Calculated properties

Ti4Mo5 [C2/m] / r²SCAN (remark: metallic, and in good metals electrons carry most of the heat) / K/μ: 3.76 / compressional wave velocity: 5.67 km/s / transverse acoustic velocity: 2.51 km/s / mean sound velocity vm: 2.84 km/s / Debye temperature: 336 K / minimum lattice thermal conductivity: 0.94 W/(m K)
Sc5PtZn4 [P4/mmm] / r²SCAN (remark: metallic, and in good metals electrons carry most of the heat) / K/μ: 1.81 / compressional wave velocity: 5.07 km/s / transverse acoustic velocity: 2.86 km/s / mean sound velocity vm: 3.18 km/s / Debye temperature: 359 K / minimum lattice thermal conductivity: 0.86 W/(m K)